First-principles data

- LaYZn₂As₂O₂ (#99), at 300 kelvin: DFT (r2SCAN) 100 × F_cubic/F_harmonic at classical thermal displacements 18, percentage of the inverse lifetime of heat-carrying phonons due to four-phonon collisions 8, coherences' conductivity κC as a percentage of total lattice thermal conductivity 4
- Ga2TeSeS (Cc), at 300 K: r²SCAN+rVV10 100 × F_cubic/F_harmonic at classical thermal displacements 18, percentage of the inverse lifetime of heat-carrying phonons due to four-phonon collisions 26, coherences' conductivity κC as a percentage of total lattice thermal conductivity 3
- La₄O₄SeS₂ (#38), at 600 kelvin: DFT (r2SCAN) 100 × F_cubic/F_harmonic at classical thermal displacements 23, percentage of the inverse lifetime of heat-carrying phonons due to four-phonon collisions 9, coherences' conductivity κC as a percentage of total lattice thermal conductivity 9
- Sr2MnN3 (P-1), at 600 K: DFT (r2SCAN) 100 × F_cubic/F_harmonic at classical thermal displacements 22, percentage of the inverse lifetime of heat-carrying phonons due to four-phonon collisions 12, coherences' conductivity κC as a percentage of total lattice thermal conductivity 18
- Ge₂SiAs₃ (#12), at 600 kelvin: r²SCAN+rVV10 100 × F_cubic/F_harmonic at classical thermal displacements 21, percentage of the inverse lifetime of heat-carrying phonons due to four-phonon collisions 12, coherences' conductivity κC as a percentage of total lattice thermal conductivity 1
- AgIrS₂ (#11), at 300 kelvin: DFT (r2SCAN) 100 × F_cubic/F_harmonic at classical thermal displacements 14, percentage of the inverse lifetime of heat-carrying phonons due to four-phonon collisions 23, coherences' conductivity κC as a percentage of total lattice thermal conductivity 1
- GaRuO₄ (#14), at 600 kelvin: DFT (r2SCAN) 100 × F_cubic/F_harmonic at classical thermal displacements 20, percentage of the inverse lifetime of heat-carrying phonons due to four-phonon collisions 8, coherences' conductivity κC as a percentage of total lattice thermal conductivity 9
- Ca3AlP3 (Pnma), at 300 K: DFT (r2SCAN) 100 × F_cubic/F_harmonic at classical thermal displacements 18, percentage of the inverse lifetime of heat-carrying phonons due to four-phonon collisions 6, coherences' conductivity κC as a percentage of total lattice thermal conductivity 9
- SnSeS (#186), at 600 kelvin: r²SCAN+rVV10 100 × F_cubic/F_harmonic at classical thermal displacements 22, percentage of the inverse lifetime of heat-carrying phonons due to four-phonon collisions 9, coherences' conductivity κC as a percentage of total lattice thermal conductivity 2
- Mg₂NiO₃ (#12), at 300 kelvin: r²SCAN+U 100 × F_cubic/F_harmonic at classical thermal displacements 14, percentage of the inverse lifetime of heat-carrying phonons due to four-phonon collisions 5
- NaCaLaH₆ (#143), at 300 kelvin: DFT (r2SCAN) 100 × F_cubic/F_harmonic at classical thermal displacements 21, percentage of the inverse lifetime of heat-carrying phonons due to four-phonon collisions 17, coherences' conductivity κC as a percentage of total lattice thermal conductivity 12
- Eu₃(BO₃)₂ (#15), at 600 kelvin: DFT (r2SCAN) 100 × F_cubic/F_harmonic at classical thermal displacements 21, percentage of the inverse lifetime of heat-carrying phonons due to four-phonon collisions 17, coherences' conductivity κC as a percentage of total lattice thermal conductivity 25
- Ba₆ZnRu₂O₁₂ (#12), at 600 kelvin: DFT (r2SCAN) 100 × F_cubic/F_harmonic at classical thermal displacements 24, percentage of the inverse lifetime of heat-carrying phonons due to four-phonon collisions 13
- layered hexagonal MgMoN₂, at 600 kelvin: DFT (r2SCAN) 100 × F_cubic/F_harmonic at classical thermal displacements 13, percentage of the inverse lifetime of heat-carrying phonons due to four-phonon collisions 5, coherences' conductivity κC as a percentage of total lattice thermal conductivity 1
- La(H₂PO₂)₃ (#2), at 300 kelvin: DFT (r2SCAN) 100 × F_cubic/F_harmonic at classical thermal displacements 16
- Sm₂ZrS₅ (#62), at 600 kelvin: DFT (r2SCAN) 100 × F_cubic/F_harmonic at classical thermal displacements 22, percentage of the inverse lifetime of heat-carrying phonons due to four-phonon collisions 6, coherences' conductivity κC as a percentage of total lattice thermal conductivity 21
- Ca₆SnO₈ (#225), at 300 kelvin: DFT (r2SCAN) 100 × F_cubic/F_harmonic at classical thermal displacements 17, percentage of the inverse lifetime of heat-carrying phonons due to four-phonon collisions 4, coherences' conductivity κC as a percentage of total lattice thermal conductivity 4
- Mn₂InCr₃Se₈ (#166), at 600 kelvin: DFT (r2SCAN) 100 × F_cubic/F_harmonic at classical thermal displacements 27, percentage of the inverse lifetime of heat-carrying phonons due to four-phonon collisions 11, coherences' conductivity κC as a percentage of total lattice thermal conductivity 6
- MgSnF₆ (#148), at 300 kelvin: DFT (r2SCAN) 100 × F_cubic/F_harmonic at classical thermal displacements 19, percentage of the inverse lifetime of heat-carrying phonons due to four-phonon collisions 12, coherences' conductivity κC as a percentage of total lattice thermal conductivity 5
- LiBaAgGeS₄ (#82), at 300 kelvin: DFT (r2SCAN) 100 × F_cubic/F_harmonic at classical thermal displacements 19, percentage of the inverse lifetime of heat-carrying phonons due to four-phonon collisions 16, coherences' conductivity κC as a percentage of total lattice thermal conductivity 13
- CrO(OH) (#31), at 300 kelvin: r²SCAN+U 100 × F_cubic/F_harmonic at classical thermal displacements 15, percentage of the inverse lifetime of heat-carrying phonons due to four-phonon collisions 4, coherences' conductivity κC as a percentage of total lattice thermal conductivity 0.00
- PdSiSeS₂ (#12), at 600 kelvin: r²SCAN+rVV10 100 × F_cubic/F_harmonic at classical thermal displacements 24, percentage of the inverse lifetime of heat-carrying phonons due to four-phonon collisions 18, coherences' conductivity κC as a percentage of total lattice thermal conductivity 2
- CaMgSnO₄ (#74), at 600 kelvin: DFT (r2SCAN) 100 × F_cubic/F_harmonic at classical thermal displacements 23, percentage of the inverse lifetime of heat-carrying phonons due to four-phonon collisions 7, coherences' conductivity κC as a percentage of total lattice thermal conductivity 17
- luzonite-type In₀.₇₅Ga₀.₂₅As (#215), at 300 kelvin: r²SCAN+rVV10 100 × F_cubic/F_harmonic at classical thermal displacements 17, percentage of the inverse lifetime of heat-carrying phonons due to four-phonon collisions 16, coherences' conductivity κC as a percentage of total lattice thermal conductivity 1
- ordered Cd₀.₂Zn₀.₈Se (#119), at 300 kelvin: DFT (r2SCAN) 100 × F_cubic/F_harmonic at classical thermal displacements 21, percentage of the inverse lifetime of heat-carrying phonons due to four-phonon collisions 18, coherences' conductivity κC as a percentage of total lattice thermal conductivity 2
- LuY₃O₆ (#5), at 600 kelvin: DFT (r2SCAN) 100 × F_cubic/F_harmonic at classical thermal displacements 20, percentage of the inverse lifetime of heat-carrying phonons due to four-phonon collisions 4, coherences' conductivity κC as a percentage of total lattice thermal conductivity 16
- MnSc₂S₄ (#12), at 600 kelvin: DFT (r2SCAN) 100 × F_cubic/F_harmonic at classical thermal displacements 26, percentage of the inverse lifetime of heat-carrying phonons due to four-phonon collisions 15, coherences' conductivity κC as a percentage of total lattice thermal conductivity 18
- Ca₃ZnON₂ (#123), at 300 kelvin: DFT (r2SCAN) 100 × F_cubic/F_harmonic at classical thermal displacements 18, percentage of the inverse lifetime of heat-carrying phonons due to four-phonon collisions 8, coherences' conductivity κC as a percentage of total lattice thermal conductivity 3
- MgScMoO₄ (#74), at 600 kelvin: r²SCAN+U 100 × F_cubic/F_harmonic at classical thermal displacements 23, percentage of the inverse lifetime of heat-carrying phonons due to four-phonon collisions 7, coherences' conductivity κC as a percentage of total lattice thermal conductivity 4
- BiCo₂BP₂O₁₀ (#11), at 300 kelvin: r²SCAN+U 100 × F_cubic/F_harmonic at classical thermal displacements 13, percentage of the inverse lifetime of heat-carrying phonons due to four-phonon collisions 6, coherences' conductivity κC as a percentage of total lattice thermal conductivity 11
- Nd2NiO4 (P42/ncm), at 300 K: r²SCAN+U 100 × F_cubic/F_harmonic at classical thermal displacements 15, percentage of the inverse lifetime of heat-carrying phonons due to four-phonon collisions 8, coherences' conductivity κC as a percentage of total lattice thermal conductivity 19
- AlN (#160), at 600 kelvin: DFT (r2SCAN) 100 × F_cubic/F_harmonic at classical thermal displacements 16, percentage of the inverse lifetime of heat-carrying phonons due to four-phonon collisions 5, coherences' conductivity κC as a percentage of total lattice thermal conductivity 1